First-principles data

r2SCAN+rVV10 gives Cs2RaBr4 (space group I-42d) a hole mass (in the ab plane) of 11 m_e and a hole mass (along c) of 1.7 m_e.

DFT (r2SCAN) gives SrMg2SnGe (space group I4mm) a nearest neighbours (Sn–Ge) of 2.74 Å, a nearest neighbours (Mg–Ge) of 2.76 Å and a nearest neighbours (Sr–Sn) of 3.55 Å.

r2SCAN+rVV10 gives C7H9LiO9S (space group P-1) an energy above hull of 110 meV/atom, a cohesive energy of 4.79 eV/atom and a density of 1.86 g/cm³.

PBEsol+D3(BJ) gives Cs3TlF4 (space group R3m) (+2% biaxial strain in the (0001) plane) a calculated smallest direct gap of 4.634 eV.